First-principles data

| formula | functional | ideal work of separation (W$_{sep}$) [J/m2] | minimum distance across the interface d$_{min}$ [Å] | interfacial dipole [eV] |
|---|---|---|---|---|
| cubic ZrO$_{2}$(110) grown on TaON(100) | r2SCAN+rVV10 | 1.54 | 1.83 | -0.681 |